Simulation summary

LaZnSi in I41md by N12 => unit cell volume 255.6 Å³, number of atoms in the cell 12
HfRu2In in P4/mmm by DFT-HSE06 => unit cell volume 65.50 Å³, number of formula units Z 1
Bi4Te3S3 in R3m by r2SCAN+D4 => unit cell volume (hexagonal axes, 30 atoms) 918.0 Å³
tetragonal SrCuN in P42/mmc, #131 by DFT-r2SCAN => unit cell volume 104.4 Å³, number of atoms in the cell 6
triclinic ThZr2O6 in P-1, #2 by DFT-r2SCAN => unit cell volume 923.8 Å³, number of atoms in the cell 72
InNiSb in F-43m by HSE12s => unit cell volume (12 atoms) 236.0 Å³, volume per atom 19.67 Å³
15R-BaMnO3 by r2SCAN+U => unit cell volume (hexagonal axes, 75 atoms) 993.8 Å³
cubic ThGd in Pm-3m, #221 by DFT-r2SCAN (remark: not the ground state) => unit cell volume (Z = 1) 65.31 Å³